r2SCAN+rVV10 predicts that rhombohedral AtBiRa2 (R-3m) has a cell volume per atom of 51.8 A^3/atom.
r2SCAN predicts that rhombohedral La3Pt4 (R-3) has a formation energy of -1.23 eV/atom.
r2SCAN gives rhombohedral Ba3IrNaO6 (R-3c) a net magnetic moment μ of 0.00 μB per atom.
r2SCAN gives CaGe(BO3)2 (C2/c) an O 2p electron count per atom (filled states) of 5.0 and a band center ε_2p − E_VBM of occupied O states of -2.84 eV.